Simulation summary

| Crystal | Symmetry | System | Method | Remark | Result |
|---|---|---|---|---|---|
| monoclinic Mo<sub>2</sub>TaW | C2/m, #12 | - | DFT (PBEsol) | - | minimum optical phonon frequency ω<sub>min</sub> at the Γ point (imaginary modes negative) 133.5 cm-1; electron-phonon coupling parameter 0.207; electronic mean free path at T = 300 K 23.21 nm |
| tetragonal AgAl<sub>3</sub>As<sub>2</sub>Te<sub>2</sub> | P-4m2, #115 | - | DFT-LDA | - | minimum optical phonon frequency ω<sub>min</sub> at the Γ point (imaginary modes negative) 32.24 cm-1 |
| monoclinic N<sub>2</sub>Sr<sub>2</sub>Zn | C2/m, #12 | - | DFT (PBEsol) | - | minimum optical phonon frequency ω<sub>min</sub> at the Γ point (imaginary modes negative) 93.90 cm-1; directionally averaged lattice thermal conductivity κ<sub>L</sub> at 300 K 3.200 W/m-K; average κ<sub>L</sub> at 300 K (isotopically pure) 3.216 W/m-K |
| monoclinic Ba<sub>2</sub>CdMgSe<sub>6</sub>Zn<sub>2</sub> | C2/m, #12 | - | r2SCAN meta-GGA | - | minimum optical phonon frequency ω<sub>min</sub> at the Γ point (imaginary modes negative) 40.33 cm-1; average high-frequency dielectric constant 6.020; static refractive index n(0) averaged over directions 2.454 |
| hexagonal OSr | P6<sub>3</sub>/mmc, #194 | on the lattice of BaO | DFT (PBEsol) | doubtful: two programs disagree under PBEsol | minimum optical phonon frequency ω<sub>min</sub> at the Γ point (imaginary modes negative) -50.55 cm-1 |
| tetragonal CoNiSc<sub>2</sub>Zn<sub>2</sub>Zr<sub>2</sub> | I4mm, #107 | at 2 GPa | DFT (PBEsol) | - | minimum optical phonon frequency ω<sub>min</sub> at the Γ point (imaginary modes negative) 82.89 cm-1 |
| orthorhombic AgNi<sub>2</sub>PdSn<sub>2</sub> | Cmmm, #65 | - | r2SCAN meta-GGA | - | minimum optical phonon frequency ω<sub>min</sub> at the Γ point (imaginary modes negative) 34.01 cm-1 |
| trigonal Ag<sub>2</sub>CuIn<sub>2</sub>Ni | P3m1, #156 | - | MACE-MPA-0 (machine-learned potential) | - | minimum optical phonon frequency ω<sub>min</sub> at the Γ point (imaginary modes negative) 61.66 cm-1 |